Computed values

| Formula | Space group | Method | Remark | Result |
|---|---|---|---|---|
| BiBr6Dy | C2, no. 5 | DFT-HSE06 | 4f levels left out | calculated minimum direct band gap 4.43 eV |
| AuTa4 | I4/m, no. 87 | DFT-HSE06 | - | elastic modulus C33 264.6 GPa; elastic modulus C44 71.77 GPa; VRH Poisson's ratio 0.364; v_L (polycrystal) 4.084 km s⁻¹; polycrystalline transverse sound velocity 1.887 km s⁻¹; elastic-constant Debye temperature T_D 242.0 K |